tetragonal ErRu2Ge2 [I4/mmm, tetragonal] / r²SCAN (remark: without LO-TO splitting) / highest zone-center phonon frequency: 297 cm-1
ordered Sc$_{0.5}$In$_{0.5}$YN$_2$ [Cm] / GGA-PBEsol (remark: without LO-TO splitting) / highest zone-center phonon frequency: 586 cm-1